{"compound": "Kr", "space_group": "Fm-3m, No. 225", "method": "r2SCAN+D3(BJ)", "cell volume (4 atoms) [Å³]": 185.3}
{"compound": "Ta1 Ti1 W8", "space_group": "P-1, No. 2", "method": "r2SCAN", "cell volume (Z = 1) [Å³]": 160.3, "volume per atom [Å³]": 16.03}
{"compound": "Hf1 Mg1 O3", "space_group": "R3m, No. 160", "method": "MACE-MPA-0 (machine-learned potential)", "cell volume (hexagonal axes) [Å³]": 211.9, "number of formula units Z": 3}
{"compound": "N1 Na1 O2", "space_group": "Amm2, No. 38", "method": "HSEsol", "cell volume (Z = 2) [Å³]": 102.5}